{"compound": "ordered CaSe0.75S0.25", "space_group": "#123", "system": "absolute temperature 600 K", "method": "r2SCAN+rVV10", "phonon frequency at 50% of cumulative κ_lat (grain size 100 nm) [cm-1]": 95, "phonon frequency at 90% of cumulative κ_lat (grain size 100 nm) [cm-1]": 143}
{"compound": "YCuAuGa2", "space_group": "P4/nmm", "method": "r2SCAN meta-GGA", "heat of formation [eV atom⁻¹]": -0.57}
{"compound": "RaReO4", "space_group": "I41/a", "method": "r2SCAN meta-GGA", "energy offset ΔE to the next same-spin valence band [eV]": 0.00}
{"compound": "AlAgMg2Te4", "space_group": "#121", "system": "under biaxial strain of -1% in the (100) plane", "method": "r2SCAN meta-GGA", "direction-averaged hole mass m_h (harmonic mean) [m_e]": 0.485, "ΔE vs. the undeformed cell [meV atom⁻¹]": 0.910, "average in-plane stress (tensile positive) [GPa]": -0.453}
{"compound": "CdCaCs2As2", "space_group": "#115", "method": "HSE06 hybrid DFT", "calculated energy gap [eV]": 1.45}
{"compound": "Y2LaO4", "space_group": "#63", "method": "HSE06 hybrid DFT", "volume per atom [Å^3/atom]": 14.7}
{"compound": "SnCa4Te5", "space_group": "#139", "method": "DFT (PBEsol)", "calculated energy gap [eV]": 0.65}
{"compound": "Sb4Se3", "space_group": "#166", "method": "HSE06 + spin-orbit coupling", "ratio of a-axis electrical conductivity to relaxation time at 300 K without doping [×10¹⁸ per Ω m s]": 33, "ratio of a-axis electrical conductivity to relaxation time at 600 K without doping [×10¹⁸ per Ω m s]": 30, "ratio of a-axis electrical conductivity to relaxation time at 900 K without doping [×10¹⁸ per Ω m s]": 30}